formula	space group	system	theory	remark	result
Zr2TiInC	P4/mmm	-	r²SCAN	-	stiffness coefficient c$_{11}$ 268 GPa; stiffness coefficient c$_{12}$ 69.1 GPa; stiffness coefficient c$_{13}$ 74.6 GPa; stiffness coefficient c$_{33}$ 288 GPa; stiffness coefficient c$_{44}$ 80.2 GPa; stiffness coefficient c$_{66}$ 53.6 GPa
triclinic La$_{3}$CI$_{5}$	P$\bar{1}$	-	r²SCAN+rVV10	-	K$_{0}$ 20 GPa
monoclinic CaTa$_{2}$O(P$_{4}$O$_{13}$)(P$_{2}$O$_{7}$)	C2/m	point defect N$_\text{O}$, on the 8j site with fractional coordinates 0.09, 0.38, 0.97	r²SCAN with HSE06 band edges	-	zero-phonon line energy E$_{ZPL}$ for capture of an electron by the defect with charge 0 3.00 eV; average phonon energy for electron capture in charge state 0 82 meV
amorphous Si95Y5 oxynitride with 70% N	-	-	r²SCAN+rVV10	a learned potential made the glass; this method failed its lab check; its conductivities tend to be low	harmonic (Allen-Feldman) thermal conductivity at 100 K 0.437 W/mK; harmonic (Allen-Feldman) thermal conductivity at 150 K 0.703 W/mK; harmonic (Allen-Feldman) thermal conductivity at 200 K 0.909 W/mK; harmonic (Allen-Feldman) thermal conductivity at 250 K 1.06 W/mK; harmonic (Allen-Feldman) thermal conductivity at 400 K 1.34 W/mK; harmonic (Allen-Feldman) thermal conductivity at 500 K 1.44 W/mK
rhombohedral Sn$_{4}$Bi$_{2}$P	R$\bar{3}$m	-	r²SCAN+rVV10	-	Im ε$_{inter}$ at ħω = 3 eV 6.8; Im ε$_{inter}$ at ħω = 5 eV 3.1
monoclinic VSb$_{3}$(PO$_{4}$)$_{4}$	Pm	-	r²SCAN+U	-	EFG V$_{zz}$ (V) 8.02 ×10²¹ V/m²; (V$_{xx}$ − V$_{yy}$)/V$_{zz}$ at the V site 0.21; magnitude of C$_{Q}$(V) 10.1 MHz; V NQR frequency ν$_{NQR}$ (highest line) 2.15 MHz
tetragonal yttrium digermanate	P4$_{3}$2$_{1}$2	hole-type charge carriers	HSE06 + spin-orbit coupling	The holes are so heavy that they may hop rather than move in bands, which the calculation assumes	maximum power factor divided by relaxation time at room temperature 7.1 ×10¹⁰ W/(m K² s); maximum power factor divided by relaxation time at 600 K 7.9 ×10¹⁰ W/(m K² s)
3R-copper indium oxide	-	-	Boltzmann equation in r²SCAN	-	wave-like tunneling fraction of the lattice thermal conductivity at room temperature from the Boltzmann transport equation with r2SCAN 0.37 %; κ$_{L}$ anisotropy (max/min) at room temperature from the r²SCAN phonon BTE 1.41; smallest principal value of the lattice thermal conductivity tensor at room temperature from the Boltzmann transport equation with r²SCAN 26.68 W/mK; ⟨Γ/ω⟩ (phonon BTE, r2SCAN, 300 K) 1.11 %; direction-averaged lattice contribution to the thermal conductivity at room temperature from Boltzmann transport theory at the r2SCAN level 30.31 W/mK; average lattice thermal conductivity at room temperature for a grain size of 20 nm (r2SCAN) 7.01 W/mK
triclinic Lu$_{2}$Cu(SO$_{4}$)$_{2}$(TeO$_{3}$)$_{2}$	P$\bar{1}$	at T = 300 K	r²SCAN	-	a-axis phonon thermal conductivity κ$_{ph}$ 2.9 W/mK; κ$_{L}$ along b 1.5 W/mK; lattice thermal conductivity κ$_{l}$ in the c direction 1.6 W/mK
cubic aluminium nitride	F$\bar{4}$3m	-	r²SCAN+rVV10	-	net spin moment 0.00 μB per atom
orthorhombic Rb$_{2}$MgO$_{2}$	Ibam	-	HSE06	-	calculated minimum direct energy gap 4.301 eV; harmonic mean of the directional hole effective masses 2.074 m₀; Voigt–Reuss–Hill shear modulus 13.05 GPa; Young's modulus E in the Hill approximation 35.20 GPa; VRH Poisson's ratio 0.349; polycrystalline longitudinal sound velocity 3.778 km s⁻¹
tetragonal BeMg$_{3}$Se$_{4}$	I$\bar{4}$2m	at the lattice parameters of BeMg$_{3}$S$_{4}$	evGW0@r²SCAN	-	calculated E$_{g}$ 4.37 eV